Task: estimate the r2SCAN+rVV10 result for Ga2Hg4Te6IBr (space group P1) (temperature: 300).
Answer: largest eigenvalue of κ_lat (r2SCAN, phonon BTE, T = 300 K) 0.57 W m⁻¹ K⁻¹, mean κ_lat at 300 K with no phonon–isotope scattering (r2SCAN phonon BTE) 0.47 W m⁻¹ K⁻¹, relative weight of four-phonon processes in the scattering of heat-conducting phonons at 300 K (r2SCAN Boltzmann transport) 19.3 %, mean free path above which phonons carry half of the heat at 300 K (Boltzmann transport, r²SCAN) 31.1 nm, a-axis lattice thermal conductivity at 300 K (r2SCAN, phonon BTE) 0.49 W m⁻¹ K⁻¹ and r2SCAN lattice thermal conductivity κL in the b direction at 300 K from the phonon Boltzmann equation 0.42 W m⁻¹ K⁻¹

Q: What does r2SCAN give for PdIrLaSb2 (space group P4/nmm)?
A: The L* (CIELAB colour) is 69, the CIELAB a* is 0.00, the CIELAB b* is -1 and the colour coordinate C* (CIELAB) is 1.

Q: What does r2SCAN give for Al4ZnCa3O10 (space group Pca21)?
A: The electric field gradient (EFG) Vzz at zinc nuclei is 4.39 ×10²¹ V/m², the zinc electric field gradient (EFG) asymmetry parameter is 0.84, the magnitude of e²qQ/h at the Zn site is 13.0 MHz and the highest pure quadrupole resonance frequency of zinc is 3.52 MHz.

Q: What does PBEsol+DMFT give for Mn2FeGeN (space group I4/mcm)?
A: The maximum dynamically screened moment of a d shell in the paramagnetic state is 0.963 Bohr magnetons and the largest instantaneous d-shell magnetic moment is 2.181 Bohr magnetons.

Q: What does r2SCAN with HSE06 band edges give for an Al dopant on a Sn site (Al_Sn) in cubic SnBaO3?
A: The no. of unpaired e⁻ (charge +2) is 1, the no. of unpaired e⁻ (charge +1) is 0.00, the no. of unpaired e⁻ (charge 0) is 1 and the no. of unpaired e⁻ (charge -1) is 0.00.

Q: What does r2SCAN give for SrPt5Ge2 (space group Immm)?
A: The magnitude of e²qQ/h at the Ge site is 46.4 MHz and the highest pure quadrupole resonance frequency of germanium is 7.72 MHz.

Q: What does MS1 give for Al3CuTi2 (space group P63/mmc)?
A: The density of states within about 0.4 eV of the Fermi energy is 0.565 states/eV per atom, the spin polarization near EF is -29.68 % and the largest local magnetic moment (spin contribution) is 0.624 Bohr magnetons.

Task: estimate the r2SCAN result for Bi2O2S(101) surface (space group I4/mmm) (Bi-terminated, with O beneath).
Answer: mean of the two principal surface stresses (tension positive) 0.9 N/m

Task: estimate the r2SCAN with HSE06 band edges result for a vacancy on the Ag sublattice (V_Ag) in cubic spinel In5AgS8 (space group F-43m) (under the most favorable growth conditions for the defect).
Answer: charge-state +3 formation energy (EF at the VB maximum) -0.27 eV, charge-state +2 formation energy (EF at the VB maximum) 0.37 eV, charge-state +1 formation energy (EF at the VB maximum) 0.97 eV and charge-state -1 formation energy (EF at the VB maximum) 1.42 eV

Task: estimate the r2SCAN result for Al3CuNb12 (space group Pmmm).
Answer: DOS at the Fermi level 1.17 per eV per atom

Task: estimate the LDA result for CrZr6Sb2 (space group P-62m) (-0.5% uniaxial deformation along [1-100]).
Answer: density of states within about 0.2 eV of the Fermi energy 0.929 states/eV per atom

Task: estimate the r2SCAN result for amorphous Mo62Ta24B14 (remark: a learned potential made the glass).
Answer: density 11.329 g/cm3, average number of nearest neighbors per atom 12.37, mean bond length 2.820 angstrom and ΔEf 0.112 eV atom⁻¹

Task: estimate the r2SCAN with HSE06 band edges result for a F dopant on a S site (F_S) in HgAg2GeS4 (space group Pc) (2a site at x = 0.37, y = 0.33, z = 0.27, growth conditions giving the lowest defect formation energy).
Answer: charge-state +1 formation energy (EF at the VB maximum) -0.36 eV, charge-state 0 formation energy (EF at the VB maximum) 1.16 eV, charge-state -1 formation energy (EF at the VB maximum) 2.69 eV, charge-state -2 formation energy (EF at the VB maximum) 4.33 eV and charge-state -3 formation energy (EF at the VB maximum) 6.41 eV

Q: What does r2SCAN give for Al5Mn (space group P-62m) (+1% (0001) biaxial strain) (remark: without LO-TO splitting)?
A: The maximum zone-center phonon frequency (no LO-TO splitting) is 419 cm^-1.

Q: What does r2SCAN+rVV10 give for the chromium(110)/S-terminated 211 MAX-type Ti2SC(0001) interface?
A: The work of separation (WoS) is 3.04 J m-2, the W_adh (upper limit 2 × metal surface energy) is 3.04 J m-2, the equilibrium wetting angle θeq is 92 deg and the interfacial separation is 1.95 angstrom.

Q: What does r2SCAN+rVV10 give for HgAgCsS2 (space group Cmme)?
A: The occupation n_3p per S atom is 5.0 and the S 3p-band center vs. VBM (occupied states) is -2.20 eV.

Task: estimate the r2SCAN result for Pd3Ni4Co2 (space group C2/m).
Answer: elastic stiffness C11 256 GPa, elastic stiffness C12 174 GPa, elastic stiffness C13 152 GPa, elastic stiffness C22 235 GPa, elastic stiffness C23 195 GPa and elastic stiffness C33 259 GPa

Task: estimate the WC result for Nb3Ta2Ti (space group P4/mmm) (+3% uniaxial deformation along [110]).
Answer: density of states within about 0.2 eV of the Fermi energy 1.679 states/eV per atom

Task: estimate the r2SCAN+U result for the (110) surface of CoAl2O4 (space group Fd-3m) (ending in half a plane of Al over O).
Answer: surface formation energy 2.3 J m-2

Task: estimate the r2SCAN result for Sc2MgPt (space group P4/mmm).
Answer: formation energy per atom -0.7 eV atom⁻¹

Q: What does PBEsol give for double perovskite TaAlSr2O6 (+1% (110) biaxial strain)?
A: The atomic volume is 12 Å³/atom.

Task: estimate the r2SCAN result for Ag3SbO4 (space group P-43n) (-2% uniaxial strain along [110]).
Answer: density of states within about 0.4 eV of the Fermi energy 0.379 states/eV per atom, total energy per atom referenced to zero strain 0.375 meV per atom and uniaxial stress σ (positive in tension) -0.458 GPa

Q: What does HSE06 give for Zn4Li6Si3O13 (space group P63)?
A: The atomic volume is 10 Å³/atom.

Task: estimate the r2SCAN+U result for AlFeSr2O6 (space group P4/mmm) (300 K).
Answer: Λ_median of heat-carrying phonons 17 nm, κ-weighted median phonon speed 3.6 km s⁻¹ and τ_median of heat-conducting phonons 5.4 ps

Q: What does r2SCAN give for TlZr3S (space group Cmcm)?
A: The interband imaginary permittivity ε″ at 0.5 eV is 51, the interband imaginary permittivity ε″ at 0.75 eV is 36, the interband imaginary permittivity ε″ at 1 eV is 26, the interband imaginary permittivity ε″ at 1.25 eV is 25, the interband imaginary permittivity ε″ at 1.5 eV is 26 and the interband imaginary permittivity ε″ at 2 eV is 19.

Q: What does r2SCAN+rVV10 give for bismuth(01-12)/lutetium oxide (100)?
A: The minimum interfacial distance is 2.12 angstrom and the interface dipole barrier is 1.63 eV.

Q: What does r2SCAN + SOC give for electrons in Sb2SiTe4 (space group R-3m) (remark: The undoped crystal's own electrons and holes change the coefficient by 10 μV/K or more up to 10¹⁹ per cm³ at 300 K, up to 10²⁰ at 600 K and up to 10²⁰ at 900 K, and the second set's often at heavier doping and lower temperature too. Those values, of which some even have their sign reversed, hang on the gap, and on giving electrons and holes the same relaxation time. r2SCAN usually makes a gap too narrow. HSE06 gives these bands a gap of 0.13 eV)?
A: The Seebeck coefficient at 900 K and a carrier concentration of 1e+20 cm⁻³ is -142 μV K⁻¹ and the Seebeck coefficient at 900 K and a carrier concentration of 1e+21 cm⁻³ is -142 μV K⁻¹.

Q: What does r2SCAN give for AuSc3Si3 (space group C2/m)?
A: The shortest Si–Si bond length is 2.34 angstrom, the shortest Au–Si bond length is 2.46 angstrom and the shortest Sc–Si bond length is 2.76 angstrom.

Q: What does r2SCAN+rVV10 with HSE06 band edges give for the barium orthovanadate (01-12)/yttrium scandate (001) interface?
A: The VBO (film relative to the substrate) is -1.40 eV and the CBO (film relative to the substrate) is -2.36 eV.

Q: What does r2SCAN+rVV10 give for non-crystalline Ta0.77Ga0.14Si0.09O2.31 (remark: a learned potential made the glass)?
A: The density is 6.644 g/cm3, the elastic modulus (E) is 88.835 GPa, the average coordination number of the cations is 5.303, the mean bond length is 1.922 angstrom and the ΔEf is -2.894 eV atom⁻¹.

Q: What does r2SCAN give for Bi5As4Se (space group Immm) (using the Bi5As4Te cell parameters)?
A: The density of states within about 0.2 eV of the Fermi energy is 0.389 states/eV per atom.

Q: What does r2SCAN give for RuSc2Ca (space group P4/mmm)?
A: The bulk modulus B0 is 58 GPa.